DFT results

PBEsol gives BaSbBiO₆ [P312] a unit-cell volume (Z = 1) of 148.7 Å³.
r2SCAN+rVV10 gives LiTlCeBr₆ [P3̄1c] a volume of the unit cell of 605.3 Å³ and a number of formula units Z of 2.
r²SCAN predicts that LiRuGe [P4/nmm] has a unit cell volume (Z = 2) of 99.06 Å³.
r2SCAN+rVV10 predicts that Li₃Sr₂AgTe₄ [P3̄m1] has a cell volume V (Z = 2) of 570.6 Å³.
LDA predicts that Sr₃PdAs₄ [Immm] has a unit cell volume of 414.1 Å³, a number of atoms in the cell of 16 and a volume per atom of 25.88 Å³.
r2SCAN+rVV10 gives PbBi₂S₄ [R3̄m] a unit cell volume (hexagonal axes) of 549.5 Å³ and a number of formula units Z of 3.
BEEF-vdW predicts that In3GaBi4S4 [P1] has a cell volume V (12 atoms) of 394.5 Å³ and a volume per atom of 32.87 Å³.
r²SCAN predicts that Co₃Ni [P6₃/mmc] has a unit cell volume of 84.80 Å³ and a number of formula units Z of 2.
PBEsol predicts that MoRh2Cu [I4/mmm] has a unit-cell volume (8 atoms) of 107.2 Å³.
r2SCAN+rVV10 gives PbHf2N3 [P-3m1] a volume of the conventional unit cell (6 atoms) of 86.40 Å³ and a volume per atom of 14.40 Å³.
PBEsol predicts that anti-La2O3-type Mg₃Sb₂ has a unit cell volume (Z = 1) of 129.1 Å³.
r²SCAN predicts that RbK(N3)2 [I422] has a conventional cell volume of 281.0 Å³ and a number of formula units Z of 2.
HISS gives CaPdNiP₂ [F222] a volume of the conventional unit cell (20 atoms) of 304.4 Å³.
PBEsol gives Al2CTe [R3m] a volume of the unit cell (hexagonal axes) of 227.3 Å³, a number of atoms in the cell of 12 and a volume per atom of 18.94 Å³.
PBEsol gives PtSi3P2 [P1] a cell volume V (12 atoms) of 202.8 Å³ and a volume per atom of 16.90 Å³.
r²SCAN predicts that B₅P₂As₂Sb [R3m] has a volume of the unit cell (hexagonal axes, Z = 3) of 411.6 Å³.
PBE+D3(BJ) predicts that 2H-tin disulfide has a unit cell volume (Z = 1) of 67.51 Å³.
r²SCAN predicts that Rb₂HgZnF₆ [Fm3̄m] has a volume of the unit cell of 641.6 Å³ and a number of atoms in the cell of 40.
PBEsol predicts that Rb2AgBiBr6 [Fm-3m] has a conventional cell volume (Z = 4) of 1387 Å³.
PET-MAD-S 1.6 (machine-learned potential) gives CsNa₂As [R3̄m] a unit cell volume (hexagonal axes, 12 atoms) of 407.4 Å³.
MACE-MPA-0 (machine-learned potential) predicts that BiAlO₃ [R3̄c] has a conventional cell volume (hexagonal axes) of 335.1 Å³, a number of atoms in the cell of 30 and a volume per atom of 11.17 Å³.
r²SCAN predicts that Pt5Pd3 [R-3m] has a conventional cell volume (hexagonal axes) of 362.6 Å³, a number of formula units Z of 3 and a volume per atom of 15.11 Å³.
r²SCAN gives ScTiNiSi₂ [Pmmn] a conventional cell volume (10 atoms) of 149.0 Å³.
HISS predicts that Pb₂CdSnTe₄ [R3m] has a unit cell volume (hexagonal axes) of 780.4 Å³ and a number of atoms in the cell of 24.
PBE predicts that InGaAlN₃ [Cm] has a volume of the unit cell of 308.7 Å³, a number of atoms in the cell of 24 and a volume per atom of 12.86 Å³.
SevenNet-l3i5 (machine-learned potential) gives AlInN₂ [P4̄m2] a cell volume of 52.39 Å³ and a number of formula units Z of 1.
PBEsol predicts that Heusler Co2MnSi [Fm-3m] has a cell volume of 171.8 Å³, a number of atoms in the cell of 16 and a volume per atom of 10.74 Å³.
PET-OMat-S (machine-learned potential) gives In₂SnS [I4̄2d] a conventional cell volume (Z = 4) of 516.6 Å³ and a volume per atom of 32.29 Å³.
PET-OMat-S (machine-learned potential) gives ZrMo5 [P4/mmm] a volume of the conventional unit cell (6 atoms) of 100.1 Å³.
r²SCAN predicts that Th₂N₂Se [P3̄m1] has a cell volume V of 101.7 Å³ and a number of formula units Z of 1.
LDA predicts that Ga₂TeS [R3m] has a volume of the unit cell (hexagonal axes) of 250.5 Å³, a number of formula units Z of 3 and a volume per atom of 20.87 Å³.
PBE predicts that NbTa₂Si₆ [C222] has a unit cell volume (18 atoms) of 264.9 Å³.